Calculated properties

Compound	Space group	Theory	Electric field gradient Vzz at Sr [×10²¹ V/m²]	Quadrupole asymmetry parameter for strontium	Absolute value of the nuclear quadrupole coupling constant of strontium [MHz]	Maximum strontium nuclear quadrupole resonance (NQR) frequency [MHz]	Electric field gradient Vzz at Zn [×10²¹ V/m²]	Quadrupole asymmetry parameter for zinc
SrZnTeO5	C2/c	r²SCAN	12.6	0.15	92.7	15.4	2.83	0.47